MS-PBEl gives GaAl3P2As2 (Amm2) a unit cell volume of 352.0 Å³ and a number of atoms in the cell of 16.

r2SCAN+U predicts that orthorhombic Li$_2$MnP$_4$O$_{12}$ (Pnma, no. 62) has a unit cell volume of 886.9 Å³ and a number of atoms in the cell of 76.

r²SCAN gives B2 PdCu a unit cell volume (Z = 1) of 26.47 Å³.

GGA-PBEsol predicts that monoclinic OsRuAl$_4$ (C2/m, no. 12) has a unit cell volume of 164.8 Å³ and a number of formula units Z of 2.

r²SCAN predicts that orthorhombic V$_2$Cr$_2$C$_3$ (Cmcm, no. 63) has a unit cell volume (28 atoms) of 262.6 Å³.

AM05 gives cubic LiI (lithium iodide) (Fm$\bar{3}$m, no. 225) a unit cell volume (Z = 4) of 213.6 Å³.

HSE06 predicts that monoclinic Ba$_2$Si$_3$O$_8$ (dibarium trisilicate) (P2$_1$/c, no. 14) has a unit cell volume (Z = 4) of 823.6 Å³.

r²SCAN predicts that TiRhPtAu (Pmmm) has a unit cell volume (4 atoms) of 60.70 Å³.

optB88-vdW gives monoclinic KInSe$_2$ (C2/c, no. 15) a unit cell volume of 2050 Å³ and a number of atoms in the cell of 64.

r²SCAN gives post-perovskite CaPtO$_3$ a unit cell volume of 228.4 Å³ and a number of formula units Z of 4.

PET-OMat-S (machine-learned potential) gives B5P3As2 (Imm2) a unit cell volume of 252.3 Å³, a number of atoms in the cell of 20 and a volume per atom of 12.62 Å³.

r2SCAN+rVV10 gives monoclinic YbSnI$_4$ (P2/m, no. 10) a unit cell volume of 240.2 Å³ and a number of atoms in the cell of 6.

PET-OMAD-S (machine-learned potential) predicts that orthorhombic ScTa$_3$Nb$_5$ (Imm2, no. 44) has a unit cell volume (18 atoms) of 323.9 Å³ and a volume per atom of 18.00 Å³.

PET-OMat-S (machine-learned potential) gives monoclinic Li$_2$HgSiS$_3$Se (Cc, no. 9) a unit cell volume (Z = 4) of 714.7 Å³ and a volume per atom of 22.33 Å³.

r2SCAN+rVV10 gives trigonal Mg$_2$MnPI$_3$ (P3m1, no. 156) a unit cell volume of 389.9 Å³ and a number of atoms in the cell of 14.

GGA-PBEsol gives cubic Pd$_7$Zn (Fm$\bar{3}$m, no. 225) a unit cell volume (32 atoms) of 459.8 Å³ and a volume per atom of 14.37 Å³.